Calculated properties

Ca3HfN6Zr2 (C2/m), C-for-N substitution, crystallographic site 4i, (x, y, z) = (0.17, 0, 0.06) by r2SCAN with HSE06 band edges (remark: further charges may be stable) → unpaired-electron count n_unp at a net charge of +3 0.00, unpaired-electron count n_unp at a net charge of +1 2, unpaired-electron count n_unp at a net charge of 0 1, unpaired-electron count n_unp at a net charge of -1 0.00
α-quartz GeO2, S-for-O substitution by r2SCAN with HSE06 band edges (remark: further charges may be stable) → unpaired-electron count n_unp at a net charge of +4 0.00, unpaired-electron count n_unp at a net charge of +3 1, unpaired-electron count n_unp at a net charge of +1 1, unpaired-electron count n_unp at a net charge of 0 0.00
O5PV (P4/n), S-for-O substitution, Wyckoff 2c, x = 0.25, y = 0.25, z = 0.75 by r2SCAN+rVV10 with HSE06 band edges → unpaired-electron count n_unp at a net charge of +4 0.00, unpaired-electron count n_unp at a net charge of +3 1, unpaired-electron count n_unp at a net charge of 0 0.00
delafossite CuO2Rh, Rh monovacancy by r2SCAN with HSE06 band edges → unpaired-electron count n_unp at a net charge of +1 0.00, unpaired-electron count n_unp at a net charge of 0 3, unpaired-electron count n_unp at a net charge of -1 2, unpaired-electron count n_unp at a net charge of -2 1, unpaired-electron count n_unp at a net charge of -3 0.00
weberite-type O7TaY3 (C222_1), native Ta interstitial by r2SCAN with HSE06 band edges → unpaired-electron count n_unp at a net charge of +5 0.00, unpaired-electron count n_unp at a net charge of +4 1, unpaired-electron count n_unp at a net charge of +3 0.00, unpaired-electron count n_unp at a net charge of +1 0.00, unpaired-electron count n_unp at a net charge of 0 1, unpaired-electron count n_unp at a net charge of -1 0.00
CN4Si2 (Aea2), Cu-for-C substitution by r2SCAN with HSE06 band edges → unpaired-electron count n_unp at a net charge of 0 1, unpaired-electron count n_unp at a net charge of -1 2, unpaired-electron count n_unp at a net charge of -2 1, unpaired-electron count n_unp at a net charge of -3 0.00
half-Heusler GePtTi, N-for-Ge substitution by r2SCAN with HSE06 band edges → unpaired-electron count n_unp at a net charge of +1 0.00, unpaired-electron count n_unp at a net charge of 0 1, unpaired-electron count n_unp at a net charge of -1 0.00, unpaired-electron count n_unp at a net charge of -2 1, unpaired-electron count n_unp at a net charge of -3 0.00
AgAlMg2Te4 (I-42m), Mg-on-Ag antisite defect by r2SCAN+rVV10 with HSE06 band edges (remark: further charges may be stable) → unpaired-electron count n_unp at a net charge of +1 0.00, unpaired-electron count n_unp at a net charge of 0 1
O25Ta9V (I-4), Cl-for-O substitution, 8g (0.06, 0.43, 0.49) by r2SCAN with HSE06 band edges → unpaired-electron count n_unp at a net charge of +1 0.00, unpaired-electron count n_unp at a net charge of 0 1, unpaired-electron count n_unp at a net charge of -1 0.00
chalcopyrite BeGeP2, native P interstitial by r2SCAN with HSE06 band edges → unpaired-electron count n_unp at a net charge of +1 0.00, unpaired-electron count n_unp at a net charge of 0 1, unpaired-electron count n_unp at a net charge of -1 0.00
MgSc2S4 (Fd-3m), Co on Mg's site by r2SCAN with HSE06 band edges → unpaired-electron count n_unp at a net charge of +1 4, unpaired-electron count n_unp at a net charge of 0 3, unpaired-electron count n_unp at a net charge of -1 2
BiSbTe3 (P2/m), Cr-for-Bi substitution by r2SCAN+rVV10 with HSE06 band edges → unpaired-electron count n_unp at a net charge of 0 3, unpaired-electron count n_unp at a net charge of -1 4
SrCuInS3 (P21/m), F on S's site, site 2e at 0.56 0.25 0.84 by r2SCAN with HSE06 band edges → unpaired-electron count n_unp at a net charge of +1 0.00, unpaired-electron count n_unp at a net charge of 0 1, unpaired-electron count n_unp at a net charge of -1 0.00, unpaired-electron count n_unp at a net charge of -3 0.00
antiperovskite IK3O, K monovacancy by r2SCAN+rVV10 with HSE06 band edges (remark: further charges may be stable) → unpaired-electron count n_unp at a net charge of 0 1, unpaired-electron count n_unp at a net charge of -1 0.00
rhombohedral GaLaO3 (R-3c), O monovacancy by r2SCAN with HSE06 band edges → unpaired-electron count n_unp at a net charge of +2 0.00, unpaired-electron count n_unp at a net charge of +1 1, unpaired-electron count n_unp at a net charge of 0 0.00, unpaired-electron count n_unp at a net charge of -2 0.00
C16H12N2O8 (P-1), N monovacancy, crystallographic site 2i, (x, y, z) = (0.23, 0.19, 0.63) by r2SCAN+rVV10 with HSE06 band edges → unpaired-electron count n_unp at a net charge of 0 1, unpaired-electron count n_unp at a net charge of -1 0.00
O4ScY (Cm), Sc monovacancy by r2SCAN with HSE06 band edges (remark: further charges may be stable) → unpaired-electron count n_unp at a net charge of -2 1, unpaired-electron count n_unp at a net charge of -3 0.00
orthorhombic BiO4V, native vanadium interstitial by r2SCAN with HSE06 band edges (remark: further charges may be stable) → unpaired-electron count n_unp at a net charge of +5 0.00, unpaired-electron count n_unp at a net charge of +4 1, unpaired-electron count n_unp at a net charge of +3 2, unpaired-electron count n_unp at a net charge of +2 3, unpaired-electron count n_unp at a net charge of +1 4
Br3Li6N (Ibca), Br monovacancy, crystallographic site 8d, x/a = 0.25, y/b = 0.23, z/c = 0 by r2SCAN with HSE06 band edges → unpaired-electron count n_unp at a net charge of +1 0.00, unpaired-electron count n_unp at a net charge of 0 1, unpaired-electron count n_unp at a net charge of -1 0.00
Li2TaNbO6 (R3), F on O's site, site 9b at 0.05 0.34 0.78 by r2SCAN with HSE06 band edges (remark: further charges may be stable) → unpaired-electron count n_unp at a net charge of +1 0.00, unpaired-electron count n_unp at a net charge of 0 1
AgGaMgSe3 (Cm), Mg monovacancy by r2SCAN+rVV10 with HSE06 band edges (remark: further charges may be stable) → unpaired-electron count n_unp at a net charge of -1 1, unpaired-electron count n_unp at a net charge of -2 0.00
Al4CO4 (Cmc2_1), C-on-Al antisite defect, at (0.23, 0.34, 0.79) on the 8b Wyckoff position by r2SCAN with HSE06 band edges → unpaired-electron count n_unp at a net charge of +1 0.00, unpaired-electron count n_unp at a net charge of 0 1, unpaired-electron count n_unp at a net charge of -1 0.00, unpaired-electron count n_unp at a net charge of -2 1
F5H4K (I4_1/a), K monovacancy by r2SCAN with HSE06 band edges (remark: further charges may be stable) → unpaired-electron count n_unp at a net charge of 0 1, unpaired-electron count n_unp at a net charge of -1 0.00
Al3N4Y (Cm), N monovacancy, 2a (0.57, 0, 0.27) by r2SCAN with HSE06 band edges (remark: further charges may be stable) → unpaired-electron count n_unp at a net charge of +3 0.00, unpaired-electron count n_unp at a net charge of +2 1, unpaired-electron count n_unp at a net charge of +1 0.00, unpaired-electron count n_unp at a net charge of 0 1, unpaired-electron count n_unp at a net charge of -1 0.00
Ba3OSb2 (Pbam), Cl-for-O substitution by r2SCAN+rVV10 with HSE06 band edges (remark: further charges may be stable) → unpaired-electron count n_unp at a net charge of +1 0.00, unpaired-electron count n_unp at a net charge of 0 1
Li5O5Ta (C2/m), F-for-O substitution, crystallographic site 4i, (x, y, z) = (0.16, 0, 0.82) by r2SCAN with HSE06 band edges (remark: further charges may be stable) → unpaired-electron count n_unp at a net charge of +1 0.00, unpaired-electron count n_unp at a net charge of 0 1
MgSi2B12 (Pnma), B vacancy, site 4c at 0.35 0.25 0.35 by r2SCAN with HSE06 band edges → unpaired-electron count n_unp at a net charge of +1 0.00, unpaired-electron count n_unp at a net charge of 0 1, unpaired-electron count n_unp at a net charge of -1 2, unpaired-electron count n_unp at a net charge of -2 1
beta-Ga2O3 (C2/m), interstitial Cr by r2SCAN with HSE06 band edges (remark: further charges may be stable) → unpaired-electron count n_unp at a net charge of +4 2, unpaired-electron count n_unp at a net charge of +3 3, unpaired-electron count n_unp at a net charge of +1 5, unpaired-electron count n_unp at a net charge of 0 4
Mg2Ti3O8 (P63mc), interstitial O by r2SCAN with HSE06 band edges (remark: further charges may be stable) → unpaired-electron count n_unp at a net charge of +3 1, unpaired-electron count n_unp at a net charge of +1 1, unpaired-electron count n_unp at a net charge of 0 0.00, unpaired-electron count n_unp at a net charge of -2 0.00
O4SrTe (Pbcn), native O interstitial by r2SCAN with HSE06 band edges (remark: further charges may be stable) → unpaired-electron count n_unp at a net charge of +1 1, unpaired-electron count n_unp at a net charge of 0 0.00, unpaired-electron count n_unp at a net charge of -1 1, unpaired-electron count n_unp at a net charge of -2 0.00
sillenite Bi12O20Ti, Bi monovacancy by r2SCAN with HSE06 band edges → unpaired-electron count n_unp at a net charge of +2 1, unpaired-electron count n_unp at a net charge of +1 2, unpaired-electron count n_unp at a net charge of 0 1, unpaired-electron count n_unp at a net charge of -1 0.00, unpaired-electron count n_unp at a net charge of -3 0.00
Mg2S4SeZn3 (I-4m2), Se-on-S antisite defect, Wyckoff position 4f (0, 0.5, 0.05) by r2SCAN with HSE06 band edges → unpaired-electron count n_unp at a net charge of +1 1, unpaired-electron count n_unp at a net charge of 0 0.00